{"compound": "tetragonal ordered LaOCl0.5I0.5", "space_group": "P4mm", "method": "WC", "unit cell volume (6 atoms) [Å³]": 132.8}